[DFT (r2SCAN)] TiPd4Zn2Sn [P4/mmm]: energy above the convex hull = 101 meV per atom, cohesive energy (E_coh) = 3.92 eV per atom, density of states at the Fermi energy = 0.61 per eV per atom, unenhanced Sommerfeld coefficient γ = 11.60 mJ/(mol K²), mass per unit volume = 9.78 g/cm³, heat of formation with spin-orbit effects included = -0.509 eV per atom
[DFT (r2SCAN)] TaCoGa [P-62m]: energy above the convex hull = 54 meV per atom, cohesive energy (E_coh) = 5.47 eV per atom, density of states at the Fermi energy = 0.07 per eV per atom, unenhanced Sommerfeld coefficient γ = 0.51 mJ/(mol K²), mass per unit volume = 12.25 g/cm³, heat of formation with spin-orbit effects included = -0.301 eV per atom
[r2SCAN+rVV10] YBiTe [P4/nmm]: energy above the convex hull = 0.0 meV per atom, cohesive energy (E_coh) = 4.33 eV per atom, density of states at the Fermi energy = 0.12 per eV per atom, unenhanced Sommerfeld coefficient γ = 0.84 mJ/(mol K²), mass per unit volume = 7.97 g/cm³, heat of formation with spin-orbit effects included = -1.186 eV per atom
[DFT (r2SCAN)] Ba4Pd2Cu [Cm]: energy above the convex hull = 59 meV per atom, cohesive energy (E_coh) = 3.22 eV per atom, density of states at the Fermi energy = 0.52 per eV per atom, unenhanced Sommerfeld coefficient γ = 8.61 mJ/(mol K²), mass per unit volume = 5.42 g/cm³
[DFT (r2SCAN)] Y4RhSnGe4 [C2/m]: energy above the convex hull = 0.0 meV per atom, cohesive energy (E_coh) = 4.99 eV per atom, density of states at the Fermi energy = 0.38 per eV per atom, unenhanced Sommerfeld coefficient γ = 9.0 mJ/(mol K²), mass per unit volume = 6.65 g/cm³, heat of formation with spin-orbit effects included = -0.923 eV per atom
[r2SCAN+rVV10] Ba2RhAs [Amm2]: energy above the convex hull = 73 meV per atom, cohesive energy (E_coh) = 4.17 eV per atom, density of states at the Fermi energy = 0.17 per eV per atom, unenhanced Sommerfeld coefficient γ = 1.56 mJ/(mol K²), mass per unit volume = 6.30 g/cm³
[r2SCAN+rVV10] BaScBi3 [Pbcm]: energy above the convex hull = 93 meV per atom, cohesive energy (E_coh) = 3.56 eV per atom, density of states at the Fermi energy = 0.51 per eV per atom, unenhanced Sommerfeld coefficient γ = 6.05 mJ/(mol K²), mass per unit volume = 7.99 g/cm³, heat of formation with spin-orbit effects included = -0.745 eV per atom
[DFT (r2SCAN)] LaIn [Cmcm]: energy above the convex hull = 26 meV per atom, cohesive energy (E_coh) = 3.80 eV per atom, density of states at the Fermi energy = 0.42 per eV per atom, unenhanced Sommerfeld coefficient γ = 1.98 mJ/(mol K²), mass per unit volume = 6.99 g/cm³
[DFT (r2SCAN)] Mg2HfPd8 [C2/m]: energy above the convex hull = 55 meV per atom, cohesive energy (E_coh) = 4.48 eV per atom, density of states at the Fermi energy = 0.46 per eV per atom, unenhanced Sommerfeld coefficient γ = 12.0 mJ/(mol K²), mass per unit volume = 10.43 g/cm³, heat of formation with spin-orbit effects included = -0.610 eV per atom
[DFT (r2SCAN)] TiTa3Cr8 [P3m1]: energy above the convex hull = 71 meV per atom, cohesive energy (E_coh) = 4.64 eV per atom, density of states at the Fermi energy = 0.66 per eV per atom, unenhanced Sommerfeld coefficient γ = 18.6 mJ/(mol K²), mass per unit volume = 10.27 g/cm³, heat of formation with spin-orbit effects included = 0.065 eV per atom
[DFT (r2SCAN)] ScBC [Immm]: energy above the convex hull = 123 meV per atom, cohesive energy (E_coh) = 6.53 eV per atom, density of states at the Fermi energy = 0.11 per eV per atom, unenhanced Sommerfeld coefficient γ = 0.75 mJ/(mol K²), mass per unit volume = 4.17 g/cm³
[r2SCAN+rVV10] Sr2CaAg3Bi4 [P-4m2]: energy above the convex hull = 84 meV per atom, cohesive energy (E_coh) = 3.12 eV per atom, density of states at the Fermi energy = 0.14 per eV per atom, unenhanced Sommerfeld coefficient γ = 3.2 mJ/(mol K²), mass per unit volume = 7.71 g/cm³, heat of formation with spin-orbit effects included = -0.518 eV per atom
[DFT (r2SCAN)] Ba2YTiO6 [Fm-3m]: energy above the convex hull = 74 meV per atom, cohesive energy (E_coh) = 6.21 eV per atom, density of states at the Fermi energy = 0.45 per eV per atom, unenhanced Sommerfeld coefficient γ = 10.6 mJ/(mol K²), mass per unit volume = 5.71 g/cm³
[DFT (r2SCAN)] Zr5Ge3O [P63/mcm]: energy above the convex hull = 0.0 meV per atom, cohesive energy (E_coh) = 6.16 eV per atom, density of states at the Fermi energy = 0.46 per eV per atom, unenhanced Sommerfeld coefficient γ = 9.81 mJ/(mol K²), mass per unit volume = 7.35 g/cm³
[DFT (r2SCAN)] RuPdZnSn [Pmmm]: energy above the convex hull = 86 meV per atom, cohesive energy (E_coh) = 4.06 eV per atom, density of states at the Fermi energy = 0.38 per eV per atom, unenhanced Sommerfeld coefficient γ = 3.56 mJ/(mol K²), mass per unit volume = 10.58 g/cm³, heat of formation with spin-orbit effects included = -0.271 eV per atom
[DFT (r2SCAN)] La5Co2Au [I4/mcm]: energy above the convex hull = 68 meV per atom, cohesive energy (E_coh) = 4.27 eV per atom, density of states at the Fermi energy = 0.72 per eV per atom, unenhanced Sommerfeld coefficient γ = 13.52 mJ/(mol K²), mass per unit volume = 7.83 g/cm³, heat of formation with spin-orbit effects included = -0.217 eV per atom